First-principles data

Calculations on Pt3BBi in C2/m with r2SCAN meta-GGA yield a unscreened plasma energy of free electrons of 4.33 eV, a least unscreened plasma energy over polarisations of 4.00 eV, a lowest plasmon of 17.08 eV, a sunlight absorbed by an opaque piece of 38 %, a daylight through a 10 nm film of 19 % and a width of hyperbolic range of 0.00 eV. Calculations on Mg2Rh3Sb in Cmmm with r2SCAN meta-GGA yield a unscreened plasma energy of free electrons of 3.95 eV, a least unscreened plasma energy over polarisations of 3.05 eV, a lowest plasmon of 17.61 eV, a sunlight absorbed by an opaque piece of 46 %, a daylight through a 10 nm film of 28 % and a width of hyperbolic range of 0.00 eV.